Simulation summary

| Formula | Space group | Method | Remark | Surface energy per unit area [J m-2] |
|---|---|---|---|---|
| OsRe$_{2}$W$_{3}$Ti$_{2}$(10$\bar{1}$1) | R$\bar{3}$m | DFT (r2SCAN) | - | 3.55 |
| InTiFe$_{2}$(210) | Fm$\bar{3}$m | DFT (r2SCAN) | perhaps lowered by a distortion | 1.59 |